{"compound": "monoclinic CsCu3Zn2V2O10Cl", "space_group": "C2, No. 5", "method": "r2SCAN", "mean electron mass [electron masses]": 4.10}
{"compound": "orthorhombic ZrSi2CGe2", "space_group": "Imm2, No. 44", "system": "(100) biaxial strain, ε∥ = +3%, ε⊥ = 0", "method": "PET-OMat-S (machine-learned potential)", "lowest optical phonon at the zone centre (negative if imaginary) [cm⁻¹]": 61.29}
{"compound": "trigonal ordered BeHg0.5Zn1.5Te3", "space_group": "P3m1, No. 156", "method": "MACE-MPA-0 (machine-learned potential)", "lowest optical phonon at the zone centre (negative if imaginary) [cm⁻¹]": 19.71}
{"compound": "tetragonal manganese zirconium sulfide (Mn2ZrS4)", "space_group": "P4122, No. 91", "method": "r2SCAN", "mean on site force constant (Mn) [N/m]": 86, "mean on site force constant (Zr) [N/m]": 151, "mean on site force constant (S) [N/m]": 117}